{"compound": "monoclinic Cu10Te4S13", "space_group": "No. 8", "system": "Cu_i, in the growth that favours it most", "method": "r2SCAN with HSE06 band edges", "ΔE_f(q = +1) with the Fermi energy at the VBM [eV]": 0.20, "ΔE_f(q = 0) with the Fermi energy at the VBM [eV]": 1.19, "ΔE_f(q = -1) with the Fermi energy at the VBM [eV]": 2.25}